Simulation summary

Compound & Space group & Theory & Remark & Energy of formation [eV per atom] & observed \\
\hline
LiCa2AtO6 & R-3 & r²SCAN & - & -1.81 & - \\
W$_2$MoSe$_2$Te$_4$ & P3m1, No. 156 & rev-vdW-DF2 & - & -0.23 & - \\
K4NiPdSe4 & C2/m & GGA-PBEsol & - & -0.85 & - \\
Fr$_2$PdF$_4$ & P4/mmm, No. 123 & r²SCAN & - & -2.33 & - \\
LuScO$_3$ & P2$_1$/m, No. 11 & r2SCAN+rVV10 & - & -3.83 & - \\
Y$_4$ZnGa$_3$ & Imm2, No. 44 & r²SCAN & - & -0.66 & - \\
NbAs & P$\bar{6}$m2, No. 187 & r²SCAN & - & -0.79 & - \\
V$_2$CoGa & Ama2, No. 40 & AM05 & doubtful: it includes the strain energy of another functional's geometry & -0.26 & - \\
AsVO$_4$ & I4$_1$/a, No. 88 & SCAN & - & -1.82 & - \\
Ag$_{13}$In$_2$ & P$\bar{1}$, No. 2 & r2SCAN+SOC & - & -0.03 & - \\
Mg$_3$N$_2$ & R$\bar{3}$c, No. 167 & DFT-LDA & doubtful: it includes the strain energy of another functional's geometry & -0.99 & Mg3N2 (cubic, Ia-3): formation enthalpy -461 kJ/mol \\
potassium cerium fluoride K₂CeF₆ & No. 189 & mBEEF & doubtful: it includes the strain energy of another functional's geometry & -3.60 & - \\
Ag$_2$TcFCl$_5$ & I4mm, No. 107 & SevenNet-0 (machine-learned potential) & doubtful: it relaxed to a cell whose proportions differ from the given one's by over 8% & -0.72 & - \\
LaMnAgSi2 & I-4m2 & r²SCAN & - & -0.54 & - \\
LaRhNiP$_2$ & I$\bar{4}$m2, No. 119 & GGA-PBEsol & - & -1.07 & - \\
Na2AgNbO4 & I-42m & GAM & - & -1.70 & - \\